We ran PET-MAD-S 1.6 (machine-learned potential) on monoclinic Al2Ga5N5P2 (Cm) and found that its unit cell volume (Z = 2) is 371.6 Å³.

We ran DFT (PBEsol) on monoclinic AlBa2 (C2/m) and found that its unit cell volume is 544.7 Å³ and its number of atoms in the cell is 12.

When K5CuO4 (C2/m) is calculated with MACE-MPA-0 (machine-learned potential), the unit cell volume (20 atoms) is 403.2 Å³.

When monoclinic Hg5SnSe3TeS2 (Cm) is calculated with DFT (PBEsol), the unit cell volume is 558.8 Å³ and the number of formula units Z is 2.

When orthorhombic Y3CaTe4 (Cmmm) is calculated with r2SCAN+rVV10, the unit cell volume (16 atoms) is 470.6 Å³ and the volume per atom is 29.41 Å³.

We ran DFT (PBEsol) on monoclinic WYN3 (P2_1/m) and found that its unit cell volume (Z = 2) is 154.0 Å³.

We ran PET-OMat-S (machine-learned potential) on rhombohedral Pb2Si3C3Sn2 (R3m) and found that its unit cell volume (hexagonal axes, 30 atoms) is 559.0 Å³ and its volume per atom is 18.63 Å³.

We ran r2SCAN meta-GGA on monoclinic Hf10InLa6Se6S20 (C2/m) and found that its unit cell volume (Z = 2) is 2116 Å³.

When Rn (Im-3m) is calculated with rVV10, the unit cell volume (2 atoms) is 119.7 Å³ and the volume per atom is 59.84 Å³.

We ran vdW-DF3-opt1 on NiAs-type NbS and found that its unit cell volume is 61.43 Å³ and its number of atoms in the cell is 4.

When tetragonal LuYP (P4/nmm) is calculated with r2SCAN meta-GGA, the unit cell volume (Z = 2) is 134.4 Å³.

We ran DFT (PBEsol) on hcp Au and found that its unit cell volume (2 atoms) is 34.07 Å³.